Computed values

Q: What does r2SCAN+rVV10 give for BaSrMnS3 (Pnma)?
A: The elastic modulus c11 is 55.3 GPa, the elastic modulus c12 is 39.3 GPa, the elastic modulus c13 is 33.6 GPa, the elastic modulus c22 is 94.8 GPa, the elastic modulus c23 is 33.3 GPa and the elastic modulus c33 is 84.8 GPa.